DFT results

cubic TaC(100)/tetragonal YSi2(001) was studied in r2SCAN+rVV10, where its work of separation equals 1.43 J/m², its shortest distance across equals 1.90 Å and its contact potential equals -0.97 eV.

Within r2SCAN+rVV10, P42/nmc ZrO2(100) on F-43m SiC(110) is found to have a work of separation of 2.33 J/m², a shortest distance across of 1.71 Å and an interface dipole of -3.17 eV.

Within r2SCAN+rVV10, P42/mnm MgF2(110) on Pnma SrZnO2(001) is found to have a work of separation of 1.07 J/m², a shortest distance across of 2.01 Å and an interface dipole of 1.43 eV.

Within r2SCAN+rVV10, tetragonal CuAl2(101)/stannite Cu2CdSnTe4(103) (remark: this method failed a lab check: work of separation) is found to have a work of separation of 1.24 J/m².

Within r2SCAN+rVV10, Cr(110)/Ga-terminated 211 MAX-structured Ti2GaC(0001) is found to have a work of separation of 3.50 J/m², a work of adhesion (at most twice the metal's surface energy) of 3.50 J/m² and a spacing of 2.11 Å.

hexagonal Zr(0001)/orthorhombic GeS(100) was studied in r2SCAN+rVV10 (remark: this method failed a lab check: work of separation), where its work of separation equals 2.91 J/m².

orthorhombic AlGaN2(010) [wurtzite (10-10)]/orthorhombic LaYO3(110) was studied in r2SCAN+rVV10, where its work of separation equals 2.18 J/m², its shortest distance across equals 1.83 Å and its interface dipole equals 2.43 eV.

Within r2SCAN+rVV10, fcc Ni(100)/L12 ScRh3(100) is found to have a work of separation of 4.69 J/m², a shortest distance across of 2.42 Å and a contact potential of 0.13 eV.

Within r2SCAN+rVV10, orthorhombic LaRh(010)/tetragonal Fe2B(101) is found to have a work of separation of 2.65 J/m², a shortest distance across of 2.18 Å and a contact potential of -1.29 eV.

Within r2SCAN+rVV10, orthorhombic PtGe(011)/orthorhombic PtSi(011) is found to have a work of separation of 2.73 J/m², a shortest distance across of 2.45 Å and a contact potential of -0.103 eV.

tetragonal Hf2Si(001)/cubic RbHgF3(100) was studied in r2SCAN+rVV10 (remark: this method failed a lab check: work of separation), where its work of separation equals 5.15 J/m².

trigonal BaMg2As2(0001)/cubic BaF2(111) was studied in r2SCAN+rVV10, where its work of separation equals 1.22 J/m², its shortest distance across equals 1.98 Å and its interface dipole equals 1.40 eV.

orthorhombic CsO(011)/cubic SrTiO3(100), coincidence cell 2 was studied in r2SCAN+rVV10, where its work of separation equals 0.454 J/m², its shortest distance across equals 3.04 Å and its interface dipole equals -2.12 eV.

Within r2SCAN+rVV10, Na(110)/Co2Si-structured Ni2Si(210) is found to have a work of separation of 1.50 J/m², a work of adhesion (at most twice the metal's surface energy) of 0.53 J/m², a contact angle of 0 degrees and a spacing of 2.15 Å.

P31c Si3N4(10-10) on R-3 ZnSnF6(01-12) was studied in r2SCAN+rVV10, where its work of separation equals 1.81 J/m², its shortest distance across equals 1.59 Å and its interface dipole equals -1.29 eV.

Within r2SCAN+rVV10, I41/amd ZrSiO4(100) on P63cm YInO3(10-10) is found to have a work of separation of 1.68 J/m², a shortest distance across of 2.04 Å and an interface dipole of 1.66 eV.

RuAl(110)/FeB-structured TiB(210) was studied in r2SCAN+rVV10 (remark: this method failed its lab check), where its work of separation equals 4.63 J/m², its work of adhesion (at most twice the metal's surface energy) equals 4.63 J/m² and its contact angle equals 45 degrees.

P21/m Pt6Si5(001) on Pm-3m Sr3SnO(100), fit 2 was studied in r2SCAN+rVV10, where its work of separation equals 2.00 J/m², its shortest distance across equals 3.07 Å and its contact potential equals 2.21 eV.

Within r2SCAN+rVV10, Im-3m Li(100) on P4/nmm ZrSiSe(001) is found to have a work of separation of 1.10 J/m², a shortest distance across of 2.43 Å and a contact potential of -1.78 eV.

Within r2SCAN+rVV10, β-K2SO4(100)/hexagonal MoSe2(0001) is found to have a work of separation of 0.181 J/m², a shortest distance across of 3.31 Å and an interface dipole of -0.234 eV.

Within r2SCAN+rVV10, Pm-3m BaZrO3(110) on I-42d CuAlS2(110) is found to have a work of separation of 1.31 J/m², a shortest distance across of 1.74 Å and an interface dipole of -1.74 eV.

fcc Pt(111)/orthorhombic Co2Si(001) was studied in r2SCAN+rVV10, where its work of separation equals 4.38 J/m², its shortest distance across equals 2.37 Å and its contact potential equals 1.09 eV.

cubic CoAl(110)/TiSi2(111) (Fddd) was studied in r2SCAN+rVV10, where its work of separation equals 3.27 J/m², its shortest distance across equals 2.13 Å and its contact potential equals 0.379 eV.

Ni(001)/rock salt-structured TiN(110) was studied in r2SCAN+rVV10, where its work of separation equals 3.91 J/m², its work of adhesion (at most twice the metal's surface energy) equals 3.91 J/m², its contact angle equals 70.1 degrees and its spacing equals 1.95 Å.